Calculated properties

1. CuGaTe2 in R-3m: HSE06 cell volume (hexagonal axes) 270.5 Å³, number of atoms in the cell 12, volume per atom 22.55 Å³
2. Sn3TiS4TeSe3 in #8: r2SCAN cell volume 613.2 Å³, number of formula units Z 2
3. Cs2GeCl2At2 in #139: HSE06 cell volume 577.7 Å³, number of atoms in the cell 14
4. HgAg2GeS2Te2 in #42: PBEsol conventional cell volume (32 atoms) 853.3 Å³, volume per atom 26.66 Å³
5. BOS in P1: r2SCAN+rVV10 conventional cell volume (6 atoms) 88.20 Å³
6. CuBSSe in #24: r2SCAN+D4 unit-cell volume (Z = 4) 243.6 Å³
7. ZnCd4S4Te in #160: PET-OMAD-S+D3(BJ) (machine-learned potential) cell volume (hexagonal axes) 733.8 Å³, number of formula units Z 3
8. Sr2TeS in P4/mmm: PBEsol volume of the conventional unit cell 127.0 Å³, number of formula units Z 1